First-principles data

K3Ge(OH)S3·H2O in P-1, K vacancy, site 2i at 0.25 0.74 0.44 / r²SCAN with HSE06 band edges (remark: further charges may be stable) / number of unpaired electrons in the 0 charge state 1 / number of unpaired electrons in the -1 charge state 0.00